Computed values

Calculations on N on Se's site in Zr2N2Se [P63/mmc] with r2SCAN with HSE06 band edges yield a (0/-) level relative to the valence band maximum of 0.01 eV and a (0/-) level's depth below the conduction band minimum of 1.14 eV.

Calculations on a defect pair of a Si-on-N antisite defect and the N vacancy (Si_N–V_N) in beta-Si3N4 with r²SCAN yield a (3+/2+) level relative to the valence band maximum of -0.37 eV, a (2+/+) level relative to the valence band maximum of 0.96 eV, a (+/0) level relative to the valence band maximum of 1.30 eV, a (0/2-) level relative to the valence band maximum of 2.97 eV and a (2-/3-) level relative to the valence band maximum of 4.74 eV.

With HSE, we obtain for a Pd-on-Sb antisite defect (Pd_Sb) in LaPdSbO6 [P312] a (+/0) level relative to the valence band maximum of 0.36 eV, a (+/0) level's depth below the conduction band minimum of 3.19 eV, a (0/-) level relative to the valence band maximum of 0.91 eV and a (0/-) level's depth below the conduction band minimum of 2.64 eV.

With DD-RSH-CAM, we obtain for an Ag interstitial (Ag_i) in ZnInGaO4 [R3m] (remark: further charges may be stable) a (3+/2+) level relative to the valence band maximum of 0.96 eV, a (3+/2+) level's depth below the conduction band minimum of 3.51 eV, a (2+/+) level relative to the valence band maximum of 1.44 eV, a (2+/+) level's depth below the conduction band minimum of 3.03 eV, a (+/0) level relative to the valence band maximum of 4.44 eV and a (+/0) level's depth below the conduction band minimum of 0.03 eV.

With HSE, we obtain for a defect pair of a C-on-Si antisite defect and a F atom occupying a C lattice site (C_Si–F_C) in 4H-SiC [P6_3mc] a (0/-) level relative to the valence band maximum of 2.87 eV, a (0/-) level's depth below the conduction band minimum of 0.27 eV, a (-/3-) level relative to the valence band maximum of 3.13 eV and a (-/3-) level's depth below the conduction band minimum of 0.01 eV.

With r²SCAN, we obtain for a defect pair of an Al atom occupying a Ti lattice site and the O vacancy (Al_Ti–V_O) in anatase TiO2 [I4_1/amd] a (2+/+) level relative to the valence band maximum of -0.06 eV.

With HSE, we obtain for a Te-on-Cd antisite defect (Te_Cd) in ordered Cd0.75Zn0.25Te [P-43m] a (2+/+) level relative to the valence band maximum of 0.24 eV, a (2+/+) level's depth below the conduction band minimum of 1.47 eV, a (+/0) level relative to the valence band maximum of 0.47 eV, a (+/0) level's depth below the conduction band minimum of 1.25 eV, a (0/2-) level relative to the valence band maximum of 1.47 eV and a (0/2-) level's depth below the conduction band minimum of 0.25 eV.

Calculations on I on Te's site in CoGeTe [Pbca] with r2SCAN with HSE06 band edges yield a (+/0) level relative to the valence band maximum of 0.78 eV and a (+/0) level's depth below the conduction band minimum of 0.01 eV.

With r²SCAN, we obtain for a C atom occupying an O site (C_O) in Ta2O5 glass (site-to-site average) (remark: the same calculation in HSE06 failed its lab check; a learned potential made the glass) a (0/2-) level relative to the valence band maximum of 2.58 eV and a (2+/2-) level relative to the valence band maximum of 2.57 eV.

With HSE, we obtain for a N atom occupying an O site (N_O) in ZrO2 glass (site-to-site average) (remark: this method failed its lab check; a learned potential made the glass) a (+/0) level relative to the valence band maximum of 2.67 eV, a (+/0) level's depth below the conduction band minimum of 2.54 eV, a (0/-) level relative to the valence band maximum of 1.97 eV, a (0/-) level's depth below the conduction band minimum of 3.24 eV, a (+/-) level relative to the valence band maximum of 2.32 eV and a (+/-) level's depth below the conduction band minimum of 2.89 eV.

With r2SCAN+rVV10 with HSE06 band edges, we obtain for a Hg self-interstitial (Hg_i) in cinnabar-type HgSe [P3_221] (remark: further charges may be stable) a (2+/+) level relative to the valence band maximum of 1.36 eV, a (2+/+) level's depth below the conduction band minimum of 0.06 eV, a (+/0) level relative to the valence band maximum of 1.37 eV and a (+/0) level's depth below the conduction band minimum of 0.05 eV.

With r2SCAN+rVV10 with HSE06 band edges, we obtain for the S vacancy (V_S) in ordered Mg0.25Hg0.75S [P-43m] a (2+/0) level relative to the valence band maximum of 0.92 eV and a (2+/0) level's depth below the conduction band minimum of 0.44 eV.

Calculations on a Se self-interstitial (Se_i) in Cu2SiSe3 [Cc] with DD-RSH-CAM (remark: further charges may be stable) yield a (0/2-) level relative to the valence band maximum of 1.51 eV and a (0/2-) level's depth below the conduction band minimum of 0.28 eV.

Calculations on a Sn atom occupying an In lattice site (Sn_In) in In2TiO5 [Pnma] (Wyckoff site 4c, atomic coordinates 0.17, 0.25, 0.74) with r2SCAN with HSE06 band edges yield a (+/0) level relative to the valence band maximum of 3.68 eV and a (+/0) level's depth below the conduction band minimum of 0.01 eV.

With r2SCAN with HSE06 band edges, we obtain for a N atom occupying a S lattice site (N_S) in SrCuScSe2S [Cmcm] a (0/-) level relative to the valence band maximum of 0.02 eV and a (0/-) level's depth below the conduction band minimum of 1.59 eV.

With DD-RSH-CAM, we obtain for a F atom occupying a Se lattice site (F_Se) in Cd2OSe [I-42d] a (+/0) level relative to the valence band maximum of 1.14 eV and a (+/0) level's depth below the conduction band minimum of 0.00 eV.

With HSE, we obtain for a defect pair of a Mg atom occupying a B lattice site and the B vacancy (Mg_B–V_B) in zincblende BN (remark: Mg_B–v_B(0) can rearrange into a lower defect; Mg_B–v_B can rearrange into a lower defect) a (0/-) level relative to the valence band maximum of 1.79 eV and a (0/-) level's depth below the conduction band minimum of 4.00 eV.

With r2SCAN with HSE06 band edges, we obtain for a Fe atom occupying a Zn lattice site (Fe_Zn) in zincblende ZnS [F-43m] a (+/0) level relative to the valence band maximum of 1.09 eV, a (+/0) level's depth below the conduction band minimum of 2.29 eV, a (0/-) level relative to the valence band maximum of 2.88 eV and a (0/-) level's depth below the conduction band minimum of 0.49 eV. Experimentally, ZnS (phase not stated) has a defect level above the valence band of 2.01 eV (for Fe, donor (0/+), substitutional on cation site).

Calculations on F on Se's site in AgCuCdSnSe4 [I-4] with r2SCAN+rVV10 with HSE06 band edges (remark: further charges may be stable) yield a (+/-) level relative to the valence band maximum of 0.55 eV and a (+/-) level's depth below the conduction band minimum of 0.06 eV.

With r2SCAN with HSE06 band edges, we obtain for a Na self-interstitial (Na_i) in Na2Li(NH2)3 [P4_2/m] a (+/0) level relative to the valence band maximum of 3.96 eV and a (+/0) level's depth below the conduction band minimum of 0.03 eV.

Calculations on the N vacancy (V_N) in Sr3WN4 [Pmn2_1] (Wyckoff site 2a, x = 0, y = 0.82, z = 0.14) with DD-RSH-CAM (remark: further charges may be stable) yield a (+/0) level relative to the valence band maximum of 2.97 eV and a (+/0) level's depth below the conduction band minimum of 0.85 eV.

With r2SCAN with HSE06 band edges, we obtain for a Cl atom occupying an O lattice site (Cl_O) in ZrOS [P2_13] a (+/0) level relative to the valence band maximum of 3.29 eV and a (+/0) level's depth below the conduction band minimum of 0.25 eV.

Calculations on interstitial H in alpha-SrSiO3 [C2/c] with DD-RSH-CAM yield a (+/-) level relative to the valence band maximum of 6.26 eV and a (+/-) level's depth below the conduction band minimum of 2.67 eV.

With r2SCAN with HSE06 band edges, we obtain for a S-on-B antisite defect (S_B) in AgHg2BS4 [Pmn2_1] (remark: further charges may be stable) a (3+/+) level relative to the valence band maximum of 0.49 eV, a (3+/+) level's depth below the conduction band minimum of 1.15 eV, a (+/0) level relative to the valence band maximum of 0.92 eV, a (+/0) level's depth below the conduction band minimum of 0.73 eV, a (0/-) level relative to the valence band maximum of 1.05 eV and a (0/-) level's depth below the conduction band minimum of 0.59 eV.

Calculations on a Se atom occupying a P lattice site (Se_P) in CdP4 [P2_1/c] (atomic position 4e: 0.26, 0.21, 0.75) with r2SCAN with HSE06 band edges (remark: further charges may be stable) yield a (+/-) level relative to the valence band maximum of 0.70 eV and a (+/-) level's depth below the conduction band minimum of 0.32 eV.

Calculations on the Mg vacancy (V_Mg) in Mg2ZnP2 [P3m1] (1b site (1/3, 2/3, 0.36)) with r2SCAN with HSE06 band edges (remark: further charges may be stable) yield a (2+/2-) level relative to the valence band maximum of 0.09 eV and a (2+/2-) level's depth below the conduction band minimum of 1.56 eV.

Calculations on the Si vacancy (V_Si) in pyrochlore-type Sc2Si2O7 with r2SCAN with HSE06 band edges (remark: further charges may be stable) yield a (+/0) level relative to the valence band maximum of 1.14 eV, a (+/0) level's depth below the conduction band minimum of 4.53 eV, a (0/3-) level relative to the valence band maximum of 2.03 eV, a (0/3-) level's depth below the conduction band minimum of 3.65 eV, a (3-/4-) level relative to the valence band maximum of 2.32 eV and a (3-/4-) level's depth below the conduction band minimum of 3.36 eV.

Calculations on a Sb atom occupying a Te lattice site (Sb_Te) in Al2Te5 [C2/m] (Wyckoff site 2a, x = 0, y = 0, z = 0) with r2SCAN+rVV10 with HSE06 band edges yield a (+/0) level relative to the valence band maximum of 0.52 eV, a (+/0) level's depth below the conduction band minimum of 0.90 eV, a (0/-) level relative to the valence band maximum of 0.83 eV and a (0/-) level's depth below the conduction band minimum of 0.59 eV.

Calculations on a F atom occupying a S lattice site (F_S) in 1T-TiS2 with HSE yield a (+/0) level relative to the valence band maximum of 0.62 eV and a (+/0) level's depth below the conduction band minimum of 0.00 eV.

With HSE, we obtain for Mn on Pm's site in Cs3Pr2PmS6 [C2/m] (remark: 4f levels left out) a (3+/+) level relative to the valence band maximum of 0.45 eV, a (3+/+) level's depth below the conduction band minimum of 2.55 eV, a (+/0) level relative to the valence band maximum of 0.66 eV, a (+/0) level's depth below the conduction band minimum of 2.34 eV, a (0/-) level relative to the valence band maximum of 0.99 eV and a (0/-) level's depth below the conduction band minimum of 2.01 eV.

With r2SCAN with HSE06 band edges, we obtain for an As atom occupying a Ge lattice site (As_Ge) in Sr2GeO4 [Pna2_1] (Wyckoff site 4a, x = 0.02, y = 0.27, z = 0.65) a (+/-) level relative to the valence band maximum of 3.91 eV and a (+/-) level's depth below the conduction band minimum of 1.56 eV.

Calculations on the Mg vacancy (V_Mg) in BaMg5As4 [P-3m1] (2d position, fractional coordinates 1/3, 2/3, 0.66) with r2SCAN with HSE06 band edges (remark: further charges may be stable) yield a (4+/-) level relative to the valence band maximum of 0.03 eV, a (4+/-) level's depth below the conduction band minimum of 1.36 eV, a (-/2-) level relative to the valence band maximum of 0.04 eV and a (-/2-) level's depth below the conduction band minimum of 1.34 eV.